DFT results

Mg2Ni5GaB2 (P4/mbm) by r2SCAN -> interband ε2 (3 eV) 8.6, interband ε2 (5 eV) 8.5
WRh6Zn5 (Cmmm) by r2SCAN -> interband ε2 (3 eV) 20, interband ε2 (5 eV) 7.1
Ir2CuSn4 (R-3m) by r2SCAN -> interband ε2 (3 eV) 12, interband ε2 (5 eV) 9.7
LaRuGa (Pnma) by r2SCAN -> interband ε2 (3 eV) 14, interband ε2 (5 eV) 7.4
In4GaBi3 (C2/m) by r2SCAN+rVV10 -> interband ε2 (0.5 eV) 166, interband ε2 (0.75 eV) 113, interband ε2 (1 eV) 79, interband ε2 (1.25 eV) 54, interband ε2 (1.5 eV) 39, interband ε2 (2 eV) 24
YZrGe (P4/nmm) by r2SCAN -> interband ε2 (3 eV) 13, interband ε2 (5 eV) 8.5
NbWMo3 (C2/m) by r2SCAN -> interband ε2 (0.5 eV) 41, interband ε2 (0.75 eV) 26, interband ε2 (1 eV) 31, interband ε2 (1.25 eV) 33, interband ε2 (1.5 eV) 32, interband ε2 (2 eV) 27
TiTa (P4/nmm) by r2SCAN -> interband ε2 (3 eV) 14, interband ε2 (5 eV) 15